Simulation summary

crystal; symmetry; case; theory; remark; result
TiPt3/ZnSe(001) Schottky contact; -; -; r2SCAN with HSE06 band edges; this method failed its lab check; "barrier height ΦBn 1.24 eV; barrier height ΦBp 1.05 eV"
CaY2Te2Se2; P2/m; (111) face, Se-terminated, with CaY2Te2 beneath; r2SCAN+rVV10; -; surface energy per unit area 0.51 J/m^2
monoclinic HfO2; P21/c; La on Hf's site next to Sc on Hf's site; HSE06; "the host may rearrange around La_Hf–Sc_Hf(+1); a lower state of La_Hf–Sc_Hf(+1) may be missing"; spin magnetic moment in the +1 charge state 1 Bohr magnetons
CeLu3Ru3; R3m; -; r2SCAN; -; "mean Ce Bader volume 20.3 Å3; mean Lu Bader volume 16.2 Å3; mean Ru Bader volume 25.3 Å3"
MgTaN2; I4_1/amd; -; r2SCAN; -; "hyperbolic bandwidth 1.25 eV; absorptive part ε2 of the interband dielectric function averaged from 800 to 2500 nm 2.9"
Bi2Ge3Se6; R3m; positive charge carriers (holes); r2SCAN+SOC; The undoped crystal's own electrons and holes change the coefficient by 10 μV/K or more up to 10²⁰ per cm³ at 300 K, up to 10²¹ at 600 K and up to 10²¹ at 900 K, and the second set's often at heavier doping and lower temperature too. Those values, of which some even have their sign reversed, hang on the overlap, and on giving electrons and holes the same relaxation time. r2SCAN can close a real gap. HSE06 gives these bands no gap; "S at carrier concentration 1e+18 cm⁻³ and T = 600 K -7 uV/K; S at carrier concentration 1e+19 cm⁻³ and T = 600 K -7 uV/K"
Sc3CSb; Cmcm; -; r2SCAN; -; "reflectivity (450 nm) 42 %; reflectivity (550 nm) 40 %; reflectivity (633 nm) 39 %; reflectivity (650 nm) 39 %"
bixbyite diindium trioxide; -; interstitial Ru diffusion, +2 charge state; CCSD(T) embedded in RPA+; "At the highest saddle the closed shell isn't the lowest electronic state; If the spin changes on the way, to 2 unpaired electrons, the barrier in r2SCAN could be as low as 2.16 eV; this method missed its lab check"; 3D migration barrier 2.92 eV
La2MgPd4P3; P-4m2; -; r2SCAN; -; absorptive part ε2 of the interband dielectric function averaged from 800 to 2500 nm 25
pseudocubic Si3P4; P-43m; (110) face, SiP2-terminated, with P beneath, from the bulk band edges; HSE06; -; surface IP 5.99 eV
RbKS; Pnma; interstitial H (H_{i}); r2SCAN+rVV10 with HSE06 band edges; -; "no. of unpaired e⁻ (charge +1) 0.00; no. of unpaired e⁻ (charge 0) 1; no. of unpaired e⁻ (charge -1) 0.00"
AgAuF5; P-1; (011) face, F-terminated, with F and AgAuF beneath, from the bulk band edges; HSE06; -; surface IP 9.34 eV